Simulation summary

When tetragonal LaYAl2O6 (space group I-42m, No. 121) is calculated with PBEsol, the unit cell volume (20 atoms) is 208.9 Å³ and the volume per atom is 10.45 Å³.
We ran MS-PBEl on tetragonal HfSc2Cu (space group P4/mmm, No. 123) and found that its unit cell volume (4 atoms) is 80.84 Å³.
When orthorhombic Ga3P2As (space group Immm, No. 71) is calculated with GFN1-xTB (tight binding), the unit cell volume (12 atoms) is 225.8 Å³.
We ran PBE on cubic BiTiO3 (space group Pm-3m, No. 221) and found that its unit cell volume is 62.41 Å³ and its number of atoms in the cell is 5.
When K2WBr5Cl (space group I4mm) is calculated with PBE, the unit cell volume (18 atoms) is 572.5 Å³ and the volume per atom is 31.80 Å³.
We ran r²SCAN+U on orthorhombic Ag2NiCl6 (space group Pnnm, No. 58) and found that its unit cell volume is 407.5 Å³, its number of formula units Z is 2 and its volume per atom is 22.64 Å³.
When tetragonal ScAg2 (space group I4/mmm, No. 139) is calculated with r²SCANh, the unit cell volume is 111.2 Å³ and the number of formula units Z is 2.
We ran r2SCAN on Er4P3Te (space group P63/mmc) and found that its unit cell volume is 374.9 Å³ and its number of atoms in the cell is 16.
We ran r²SCAN+rVV10 on tetragonal Ag3InAl2Se6 (space group I-4, No. 82) and found that its unit cell volume (Z = 4) is 1217 Å³.
When Hf2Zr3CN4 (space group R-3m) is calculated with PBEsol, the unit cell volume (hexagonal axes) is 354.1 Å³ and the number of formula units Z is 3.
When hexagonal diamond Si (space group P63/mmc) is calculated with LAK, the unit cell volume (4 atoms) is 81.46 Å³.
We ran CHGNet 0.3.0 (machine-learned potential) on rock-salt TaC (space group Fm-3m) and found that its unit cell volume is 90.20 Å³ and its number of atoms in the cell is 8.
We ran MS2 on rhombohedral Li2SiWO6 (space group R3, No. 146) and found that its unit cell volume (hexagonal axes) is 292.7 Å³ and its number of atoms in the cell is 30.
We ran OFR2 on tetragonal Zr2TaBi (space group P4/mmm, No. 123) and found that its unit cell volume (4 atoms) is 85.82 Å³.
We ran r2SCAN on A15 Nb3Ga (space group Pm-3n) and found that its unit cell volume is 137.7 Å³, its number of formula units Z is 2 and its volume per atom is 17.21 Å³.
When NaRh6Si4 (space group P-6m2) is calculated with r2SCAN, the unit cell volume (Z = 1) is 156.0 Å³ and the volume per atom is 14.18 Å³.
When triclinic Fe8HfSe15 (space group P1, No. 1) is calculated with r2SCAN, the unit cell volume (Z = 1) is 544.8 Å³.
When alpha-Zr (space group P63/mmc, No. 194) is calculated with PBE, the unit cell volume is 46.79 Å³ and the number of atoms in the cell is 2.
When cubic perovskite CsPbF3 is calculated with PBE, the unit cell volume is 117.3 Å³ and the number of atoms in the cell is 5.
We ran PET-MAD-S 1.6 (machine-learned potential) on rhombohedral Ga2Al3Sb2As3 (space group R3m, No. 160) and found that its unit cell volume (hexagonal axes) is 760.0 Å³ and its number of atoms in the cell is 30.
We ran r2SCAN on hexagonal MnNiGe (space group P63/mmc) and found that its unit cell volume is 78.42 Å³, its number of formula units Z is 2 and its volume per atom is 13.07 Å³.
When cubic Pt2P (space group Fm-3m, No. 225) is calculated with PBE, the unit cell volume is 191.5 Å³, the number of formula units Z is 4 and the volume per atom is 15.96 Å³.
We ran GFN1-xTB (tight binding) on trigonal GeSn5 (space group P3m1, No. 156) and found that its unit cell volume is 193.5 Å³, its number of formula units Z is 1 and its volume per atom is 32.25 Å³.
We ran B3PW91 on K2NH5 (space group Cm) and found that its unit cell volume (Z = 2) is 265.1 Å³ and its volume per atom is 16.57 Å³.
We ran r2SCAN on orthorhombic RbBaSi4 (space group C2221, No. 20) and found that its unit cell volume is 615.8 Å³, its number of atoms in the cell is 24 and its volume per atom is 25.66 Å³.
We ran PET-OMat-S (machine-learned potential) on rhombohedral HgAsSe2 (space group R-3m, No. 166) and found that its unit cell volume (hexagonal axes, Z = 3) is 286.2 Å³ and its volume per atom is 23.85 Å³.
We ran PBE on monoclinic KFeCr2Te3 (space group P21/m, No. 11) and found that its unit cell volume (14 atoms) is 353.9 Å³ and its volume per atom is 25.28 Å³.
We ran PBEsol on isoferroplatinum (Pt3Fe) (remark: not the ground state) and found that its unit cell volume is 57.37 Å³ and its number of atoms in the cell is 4.
We ran r2SCAN on trigonal Sc3Ir2 (space group P-3m1, No. 164) and found that its unit cell volume is 97.45 Å³ and its number of atoms in the cell is 5.
When tetragonal V4Co5 (space group I4/mmm, No. 139) is calculated with SevenNet-0 (machine-learned potential), the unit cell volume (18 atoms) is 206.0 Å³.
When tetragonal perovskite SrZrO3 is calculated with PBE, the unit cell volume is 282.4 Å³, the number of atoms in the cell is 20 and the volume per atom is 14.12 Å³.
We ran r2SCAN on monoclinic Sr2RhZn (space group P21/m, No. 11) and found that its unit cell volume is 226.5 Å³ and its number of formula units Z is 2.